At the HSE06+D3 level, Se5S3 [P1] shows a unit cell volume (Z = 1) of 242.3 Å³ and a volume per atom of 30.29 Å³.

At the DFT (LDA) level, Cs3Ag2Cl2Br3 [I4/mmm] shows a unit-cell volume of 666.3 Å³ and a number of atoms in the cell of 20.

At the DFT-PBE level, LiZnC12 [P6/mmm] shows a volume of the unit cell of 188.5 Å³ and a number of formula units Z of 1.

At the PET-OMat-S (machine-learned potential) level, CrRu2Pt3 [Amm2] shows a volume of the conventional unit cell (12 atoms) of 171.6 Å³.

According to SOGGA11, Sc4Pd4Cu4Ga2AlIn [I-42m] has a unit-cell volume of 533.9 Å³, a number of formula units Z of 2 and a volume per atom of 16.69 Å³.

According to optB88-vdW, CaRuGa2 [P4/mmm] has a volume of the conventional unit cell (4 atoms) of 71.72 Å³.

According to PET-OMAD-S (machine-learned potential), LuBSe3 [R-3c] has a cell volume (hexagonal axes, Z = 6) of 711.6 Å³.

At the r²SCAN+U level, Ca4Al6O13 [I-43m] shows a conventional cell volume of 680.3 Å³ and a number of formula units Z of 2.